DFT results

AlCoCrFe (space group P4/nmm, tetragonal) | r²SCAN | density 6.71 g/cm³ | energy above competing phases 147 meV/atom | cohesive energy 4.25 eV/atom | states at Fermi level 0.64 per eV per atom